- MgInMoF6 [No. 163]: r2SCAN+U net magnetic moment 0.33 μB/atom
- Ra2LaMoO6 [No. 225]: r2SCAN lattice constant a 8.694 Å, density 7.912 g/cm³, mean distance to the nearest neighbour 2.232 Å, shortest distance from O to its first shell of neighbours 1.968 Å, longest distance from O to its first shell of neighbours 1.968 Å
- SiH2Se [No. 52]: r2SCAN+SOC valence spin splitting 0.00 meV, valence spin splitting coefficient α 0.00 eV Å, conduction spin splitting 0.00 meV, conduction spin splitting coefficient α 0.00 eV Å
- Ga2SiSe [I-42d], +1% biaxial strain in the (100) plane: r2SCAN lowest optical phonon at the zone centre (negative if imaginary) 74.05 cm⁻¹, mean electronic relative permittivity 11.13, long-wavelength refractive index (mean over directions) 3.336
- SrGe3S4 [No. 6]: HSE06+SOC undoped Seebeck coefficient (600 K) -484 μV/K, undoped Seebeck coefficient (900 K) -309 μV/K
- La3CuAl3Sn2 [No. 189]: r2SCAN mean Bader charge (La) 1.33 e, mean Bader charge (Cu) -1.14 e, mean Bader charge (Al) 0.03 e, mean Bader charge (Sn) -1.47 e
- LaCeGeI2 [No. 156]: r2SCAN+rVV10 energy above hull 2 meV/atom, cohesive energy 4.54 eV/atom, density 5.43 g/cm³
- TaNbC [No. 62]: r2SCAN volume 13.9 Å³/atom
- Pt3Ni4Cu [No. 139], at 15 GPa: r2SCAN calculated band gap 0.00 eV
- Fr2Zn3S4 [Ibam]: r2SCAN+rVV10 field gradient Vzz (Fr) -10.3 ×10²¹ V/m², field gradient's asymmetry (Fr) 0.61, field gradient Vzz (S) 3.92 ×10²¹ V/m², field gradient's asymmetry (S) 0.60, quadrupole coupling size (S) 6.58 MHz, highest NQR line (S) 3.48 MHz
- V2O5 [No. 2]: r2SCAN nearest neighbours (V–O) 1.63 Å
- Ag2BiAlS4 [No. 31]: r2SCAN vibrational free energy (50 K) 32 meV/atom, vibrational free energy (100 K) 26 meV/atom, vibrational free energy (200 K) 3 meV/atom, vibrational free energy (298 K) -31 meV/atom, vibrational free energy (600 K) -177 meV/atom, vibrational free energy (1000 K) -429 meV/atom
- NaTbO2 [No. 141], at 300 K: r2SCAN frequency below which heat is carried in 100 nm grains (50%) 109 cm-1, frequency below which heat is carried in 100 nm grains (90%) 318 cm-1
- BaScZn4 [Pmmm]: PET-OMat-S (machine-learned potential) lowest optical phonon at the zone centre (negative if imaginary) 69.55 cm⁻¹
- Sn4SSe7 [No. 8], 2D form, 1 layer: rVV10 formation energy -0.22 eV/atom
- Rh3AsP [I212121], +2.4% biaxial strain in the (100) plane, other dimensions held: HISS calculated band gap 0.00 eV